Computed values

Formula; Symmetry; Case; experimental value; Functional; Remark; Result
hexagonal Cs2Pt3S4; P6_3/mmc, no. 194; -; -; HSE; -; calculated band gap 2.74 eV
monoclinic PtI3; C2/c, no. 15; -; -; r2SCAN+rVV10; -; "lattice thermal conductivity in its worst direction at 300 K by the Boltzmann equation in r2SCAN 0.50 W/(m K); share of the lattice thermal conductivity that is tunnelling between modes in r2SCAN with dispersion forces at 300 K 10 %; mean width of the phonons, as a share of their frequency, in r2SCAN with dispersion forces at 300 K 2.1 %; ratio of the best direction's lattice thermal conductivity to the worst's at 300 K by the Boltzmann equation in r2SCAN 2.15; free path beyond which half of the heat is carried at 300 K by the Boltzmann equation in r2SCAN 14.4 nm; mean lattice thermal conductivity with one isotope of each element at 300 K by the Boltzmann equation in r2SCAN 0.72 W/(m K)"
trigonal PdAgSn2; P-3m1, no. 164; -; -; r²SCAN; -; volume 21.5 Å³ per atom
trigonal Ta2Si; P-3m1, no. 164; -; Ta2Si (I4/mcm): formation enthalpy = -30.7 kcal/mol, or -0.444 eV/atom (298 K); PET-OMat-S (machine-learned potential); -; formation energy 0.01 eV per atom
tetragonal VZrCSi; P4/mmm, no. 123; lattice parameters set to HfZrCSi values; -; LDA (VWN); -; net magnetic moment 0.00 μB per atom
tetragonal GaAsO4; I-4, no. 82; -; GaAsO4 (P3121): formation enthalpy = -240.6 kcal/mol (298 K); r²SCAN; -; formation energy -1.64 eV per atom
tetragonal InAl2NAs2; I-4m2, no. 119; -; -; GGA-PBEsol; -; "shear modulus (Hill average) 35.04 GPa; Young's modulus (Hill average) 92.45 GPa; elastic constant C11 148.5 GPa; elastic constant C12 71.26 GPa; elastic constant C13 66.29 GPa; elastic constant C33 91.14 GPa"
Sc3InN4; I4/mmm; -; -; GGA-PBEsol; without LO-TO splitting; highest zone-center phonon frequency 521 cm⁻¹